{"compound": "Rh4PtAl5", "space_group": "P4/mmm", "system": "(110) surface, 6.2 Å film", "method": "HISS", "calculated bandgap energy [eV]": 0.00}
{"compound": "SnAg3P7", "space_group": "P2_1/m", "method": "r²SCAN", "electronic part of the relative permittivity at the r²SCAN level": 14.29}
{"compound": "FeSrGe", "space_group": "P4/nmm", "method": "r²SCAN", "logarithmic volume derivative of the magnetic moment": 0.27, "K [GPa]": 46.8}
{"compound": "Ni4Fe3", "space_group": "Immm", "method": "r²SCAN", "DOS(EF) [per eV per atom]": 0.73}
{"compound": "Cs2Se3", "space_group": "Cmc2_1", "system": "holes", "method": "r2SCAN + SOC", "remark": "The undoped crystal's own electrons and holes change the coefficient by 10 μV/K or more up to 10¹⁹ per cm³ at 900 K, and the second set's often at heavier doping and lower temperature too. Those values, of which some even have their sign reversed, hang on the gap, and on giving electrons and holes the same relaxation time. r2SCAN usually makes a gap too narrow. HSE06 gives these bands a gap of 1.63 eV", "thermoelectric power (TEP) at 300 K with doping of 1e+18 per cubic centimetre [uV/K]": 668, "thermoelectric power (TEP) at 300 K with doping of 1e+19 per cubic centimetre [uV/K]": 470, "thermoelectric power (TEP) at 300 K with doping of 1e+20 per cubic centimetre [uV/K]": 275, "thermoelectric power (TEP) at 300 K with doping of 1e+21 per cubic centimetre [uV/K]": 100}
{"compound": "CaLaAuSi3", "space_group": "Fmmm", "method": "r²SCAN", "dip position in the reflection spectrum [nm]": 630, "dip reflectance [%]": 41}
{"compound": "MnP-type RhSb", "system": "(001) face, 12.6 Å slab", "method": "vdW-DF3-opt1", "remark": "doubtful: it includes the strain energy of another functional's geometry", "surface energy [J/m²]": 1.20}
{"compound": "Sc4ZnC2S", "space_group": "P-6m2", "method": "r²SCAN", "zinc electric field gradient (Vzz) [×10²¹ V/m²]": -3.69, "quadrupole asymmetry parameter for zinc": 0.00, "Zn quadrupolar coupling constant CQ (absolute value) [MHz]": 10.9, "highest NQR transition frequency for Zn [MHz]": 3.26, "carbon electric field gradient (Vzz) [×10²¹ V/m²]": 0.48, "quadrupole asymmetry parameter for carbon": 0.00}
{"compound": "Zn3Ru2La4", "space_group": "C2/m", "method": "r²SCAN", "unscreened free-electron (Drude) plasma energy [eV]": 2.76, "smallest principal Drude plasma energy ħω_p [eV]": 2.08, "ħω of the lowest plasmon [eV]": 11.59, "opaque-surface solar absorptance α_sol [%]": 44, "visible light transmittance of a 10 nm film [%]": 25, "hyperbolic bandwidth [eV]": 0.00}
{"compound": "SnZn2SiAs4", "space_group": "I-4", "system": "P_Si, Δμ at the growth limit of lowest defect ΔHf", "method": "r2SCAN with HSE06 band edges", "energy of formation for net charge +1 with the electron chemical potential at the VBM [eV]": 0.37, "energy of formation for net charge 0 with the electron chemical potential at the VBM [eV]": 1.49, "energy of formation for net charge -1 with the electron chemical potential at the VBM [eV]": 2.85, "energy of formation for net charge -2 with the electron chemical potential at the VBM [eV]": 4.66}
{"compound": "CuPt-ordered In2SbAs", "method": "r2SCAN+rVV10", "magnetization M [μB per atom]": 0.00}
{"compound": "UNF", "space_group": "P4/nmm", "method": "r²SCAN", "in-plane (ab) hole effective mass [m0]": 13}
{"compound": "Al3PtMg2", "space_group": "P6_3/mmc", "method": "r²SCAN", "average QTAIM charge of Mg [e]": 1.60, "average QTAIM charge of Pt [e]": -4.44, "average QTAIM charge of Al [e]": 0.41}
{"compound": "Ir2CoSr2", "space_group": "Immm", "method": "r²SCAN", "mean atomic volume [Å3/atom]": 22.2}
{"compound": "Pr2I6O18", "space_group": "P2_1/c", "method": "r²SCAN", "praseodymium 5d occupation number per atom": 1.1, "occupied Pr 5d band centre relative to the VBM [eV]": -2.99, "iodine 5p occupation number per atom": 2.2, "occupied I 5p band centre relative to the VBM [eV]": -4.90, "oxygen 2p occupation number per atom": 4.9, "occupied O 2p band centre relative to the VBM [eV]": -2.13}
{"compound": "ScMgYSe4", "space_group": "Imma", "method": "HSE06", "clamped-ion dielectric permittivity ε(∞)": 5.80, "refractive index (RI)": 2.41, "double refraction": 0.045, "normal-incidence reflectivity from ε∞": 0.171, "electronic polarizability [Å³ per formula unit]": 26.9}